DFT results

Y3LiNiCuAl3 in P-6, No. 174 by PBEsol → lowest q = 0 optical phonon frequency ν_opt (minus sign if imaginary) 110.2 cm-1, e-ph resistivity at 300 K (I ∥ ab) 64.07 μΩ·cm, phonon-limited electrical resistivity ρc at 300 K 42.74 μΩ·cm, λe-ph 0.417, electron mean free path (EMFP) at 300 K 3.395 nm
Zn-Ga-Al compound Zn4GaAl4 in I4/mmm, No. 139 by r2SCAN → Bader partial charge averaged over Zn sites -0.28 e, Bader partial charge averaged over Ga sites -0.59 e, Bader partial charge averaged over Al sites 0.42 e
La-Au-Ga compound La2AuGa3 in Fmmm, No. 69 by r2SCAN → imaginary part of the interband dielectric function at 0.5 eV 64, imaginary part of the interband dielectric function at 0.75 eV 36, imaginary part of the interband dielectric function at 1 eV 24, imaginary part of the interband dielectric function at 1.25 eV 25, imaginary part of the interband dielectric function at 1.5 eV 18, imaginary part of the interband dielectric function at 2 eV 13
CaPdPtAl5 in Imm2 by r2SCAN → principal EFG component Vzz at the Ca site 3.42 ×10²¹ V/m², (Vxx − Vyy)/Vzz at the Ca site 0.24, Ca quadrupolar coupling constant CQ (absolute value) 3.37 MHz, highest Ca NQR frequency 0.719 MHz, principal EFG component Vzz at the Pd site -1.52 ×10²¹ V/m², (Vxx − Vyy)/Vzz at the Pd site 0.93
Ti-V-Mn compound Ti2V3Mn in R-3m, No. 166 by r2SCAN → electronic density of states at the Fermi level N(EF) 1.15 per eV per atom
Bi6TeO12 in R-3, No. 148 by PBEsol → lowest q = 0 optical phonon frequency ν_opt (minus sign if imaginary) 67.14 cm-1, mean electronic dielectric constant ε∞ 6.540, n_avg (long-wavelength limit, mean over directions) 2.557, double refraction (ne − no) 0.105
uranium copper phosphide UCu2P2 in P-3m1, No. 164 by r2SCAN → formation enthalpy -0.73 eV per atom
cobalt iridium antimonide Co2IrSb6 in P-31m, No. 162 by r2SCAN → imaginary part of the interband dielectric function at 3 eV 23, imaginary part of the interband dielectric function at 5 eV 8.1
copper iron selenide CuFeSe2 in P-42m, No. 111, temperature: 300 K by r2SCAN → phonon frequency below which 50% of the heat is carried for a grain size of 100 nm 38 cm-1, phonon frequency below which 90% of the heat is carried for a grain size of 100 nm 76 cm-1
Ba2SbBr in Fd-3m by r2SCAN+rVV10 → calculated density 4.71 g/cm^3, decomposition energy (negative if stable) 35 meV/atom, crystal binding energy relative to isolated atoms 3.97 eV per atom
PF3 in Ama2, No. 40, +1.5% (100) biaxial strain by r2SCAN+D3(BJ) → average electron effective mass 2.03 mₑ
La-Au-Sn compound LaAuSn in P63/mmc, No. 194 by r2SCAN → ρ0λ along c 263.1 10⁻¹⁶ Ω m²